DFT results

## a-Fe69Si15B11W5
r²SCAN results
remark: a learned potential made the glass
density: 7.78 g/cm³